DFT results

HfRuRhGa (F-43m) by HSE06 hybrid DFT -> calculated electronic band gap E<sub>g</sub> with SOC included 0.00 eV